First-principles data

AlAsSe (P21/m) / MACE-MPA-0+D3(BJ) (machine-learned potential) / cell volume V (Z = 2) 153.8 Å³
ordered Sn0.25Ge0.75Se (R-3m) / DFT (PBEsol) / cell volume V (hexagonal axes) 543.6 Å³ / number of atoms in the cell 24
PbHgSe2 (I-42d) / vdW-DF3-opt2 / cell volume V (Z = 4) 552.9 Å³
vacancy-ordered double perovskite rubidium hexabromotellurate(IV) / rev-vdW-DF2 / cell volume V 1239 Å³ / number of atoms in the cell 36
Mg6Ga3Si2Ge (C2) / PET-OMat-S (machine-learned potential) / cell volume V 474.1 Å³ / number of formula units Z 2
Mg2Ti3AlB12 (P6/mmm) / r2SCAN meta-GGA / cell volume V (18 atoms) 158.9 Å³ / volume per atom 8.830 Å³
pyrite-type MgTe2 (Pa-3) / r2SCAN meta-GGA / cell volume V (Z = 4) 354.7 Å³ / volume per atom 29.56 Å³
WBSe3 (R3m) / rev-vdW-DF2 / cell volume V (hexagonal axes, 30 atoms) 564.6 Å³
La5NiIn2 (Pbam) / r2SCAN meta-GGA / cell volume V (16 atoms) 504.8 Å³
Pd2Si3 (P63/mmc) / rMS-RPBEl / cell volume V 157.1 Å³ / number of atoms in the cell 10
Hf5MoAl2 (R-3m) / r2SCAN meta-GGA / cell volume V (hexagonal axes, Z = 3) 467.5 Å³
MgGaInSe2STe (P1) / PET-MAD-S 1.6 (machine-learned potential) / cell volume V 195.3 Å³ / number of atoms in the cell 7
Ba2NiBi5 (I4mm) / r²SCAN+rVV10 / cell volume V (16 atoms) 540.5 Å³
HfTi2V2N5 (R3m) / MACE-MPA-0 (machine-learned potential) / cell volume V (hexagonal axes) 291.7 Å³ / number of atoms in the cell 30
elemental silicon-I / RPBE / cell volume V 164.9 Å³ / number of atoms in the cell 8
Fe2(CH4N2S)2(NO)4(S2O3) (P-1) / r²SCAN+rVV10 / cell volume V (62 atoms) 765.7 Å³
RbNa2AgSO (Pmn21) / PBE0+SOC / cell volume V 293.8 Å³ / number of formula units Z 2
orthorhombic platinum monosilicide (Pnma) / vdW-DF3-opt2 / cell volume V 121.8 Å³ / number of formula units Z 4 / volume per atom 15.22 Å³
ordered Mg0.25Cd0.5Zn0.25Te0.75S0.25 (Cm) / r2SCAN meta-GGA / cell volume V (16 atoms) 485.5 Å³
double half-Heusler Ti2FeNiSb2 (I-42d) / r2SCAN meta-GGA / cell volume V 406.6 Å³ / number of atoms in the cell 24 / volume per atom 16.94 Å³
ordered ZnIn3.75Ga0.25ON4 (P1) / r²SCAN+rVV10 / cell volume V 580.4 Å³ / number of atoms in the cell 40
Ga2GeSe (I-42d) / AM05 / cell volume V 380.4 Å³ / number of atoms in the cell 16
Ti6C5 (C2/m) / r2SCAN meta-GGA / cell volume V 245.1 Å³ / number of atoms in the cell 22
SrGa3 (P63/mmc) / r2SCAN meta-GGA / cell volume V (Z = 2) 185.9 Å³
Sn3BiTe4 (R-3m) / r2SCAN meta-GGA / cell volume V (hexagonal axes) 780.2 Å³ / number of atoms in the cell 24
CuScS2 (I-42d) / PET-OMAD-S+D3(BJ) (machine-learned potential) / cell volume V (Z = 4) 313.6 Å³ / volume per atom 19.60 Å³
Cd5SeTe4 (R3m) / r2SCAN meta-GGA / cell volume V (hexagonal axes) 1018 Å³ / number of formula units Z 3
NbVPt6 (P4/mmm) / DFT (PBEsol) / cell volume V (Z = 1) 120.2 Å³ / volume per atom 15.02 Å³
β-cuprous chloride / DFT (PBEsol) / cell volume V (4 atoms) 74.20 Å³ / volume per atom 18.55 Å³
TiAg (P-3m1) / DFT (PBEsol) / cell volume V (4 atoms) 66.82 Å³ / volume per atom 16.70 Å³
AuGeTe3 (C2/m) / r²SCAN+rVV10 / cell volume V 613.2 Å³ / number of atoms in the cell 20 / volume per atom 30.66 Å³
LiZn(CO3)(OH) (Pmn21) / r2SCAN meta-GGA / cell volume V (16 atoms) 166.7 Å³